Computed values

YSc2In3Se6 (C2/m)
functional: MACE-MPA-0 (machine-learned potential)
conventional cell volume (24 atoms): 646.7 Å³

Ba2Cd2Se3SO16 (No. 1)
functional: MACE-MPA-0 (machine-learned potential)
conventional cell volume (Z = 1): 364.3 Å³